crystal, space group, system, functional, remark, result
Ag7PS6, P213, "Cd on Ag's site, site 12b at 0.02 0.35 0.32, in the growth that favours it most", r2SCAN with HSE06 band edges, further charges may be stable, formation energy with Fermi level at valence band top (charge +1) -0.70 eV; formation energy with Fermi level at valence band top (charge -1) 3.04 eV
tetragonal Co2 Mg1 Sc2, P4/m, -, DFT (r2SCAN), -, resistivity times mean free path along worst axis 26.4 ×10⁻¹⁶ Ω m²; spin polarisation of current 92 %